DFT results

tetragonal gallium selenide (GaSe) (I4/mmm) by LDA => cell volume V 156.2 Å³, number of atoms in the cell 8
SnIn2GeP4 (Fmm2) by rMS-RPBEl => volume of the conventional unit cell 784.7 Å³, number of atoms in the cell 32
cooperite (platinum(II) sulfide) by PBEsol => unit-cell volume 73.22 Å³, number of atoms in the cell 4, volume per atom 18.30 Å³
orthorhombic lithium hafnate (Li2HfO3) (Cmmm) by WC => cell volume (Z = 2) 127.1 Å³
Hf2ZrTiN4 (P2/m) by PET-OMAD-S (machine-learned potential) => unit cell volume 88.13 Å³, number of atoms in the cell 8
NbSe2H (R3m) by SevenNet-0+D3(BJ) (machine-learned potential) => cell volume (hexagonal axes) 219.0 Å³, number of atoms in the cell 12
Ti2Sn2TeS3Se4 (P1) by r²SCAN => volume of the unit cell 363.5 Å³, number of formula units Z 1, volume per atom 30.29 Å³
trigonal CaZrCSe (P3m1) by PBE => volume of the conventional unit cell 106.0 Å³, number of formula units Z 1
orthorhombic BaCaAu2Si2 (Pmm2) by PET-OMAD-S (machine-learned potential) => volume of the unit cell 143.9 Å³, number of formula units Z 1
orthorhombic In2Al3PAs4 (Imm2) by r²SCAN => unit cell volume 488.2 Å³, number of formula units Z 2
monoclinic CoTi2O2(PO4)2 (P2_1/c) by r2SCAN+U => volume of the unit cell 347.1 Å³, number of formula units Z 2, volume per atom 11.57 Å³
tetragonal TbTi2Ga4 (I4/mmm) by PET-OMat-S (machine-learned potential) => volume of the conventional unit cell 250.7 Å³, number of formula units Z 2